Simulation summary

crystal  space group  method  result
rhombohedral Al4Sb3As  R-3m  HSEsol  unit cell volume (hexagonal axes) 514.5 Å³; number of formula units Z 3
Mg2SnSiO6  C2/m  PET-OMAD-S (machine-learned potential)  unit cell volume 190.8 Å³; number of formula units Z 2
tetragonal Sc2MoNi9  P4/mmm  r²SCAN  cell volume (Z = 1) 145.1 Å³
Rb2ZnO2  I4/mmm  LDA  cell volume V 205.5 Å³; number of formula units Z 2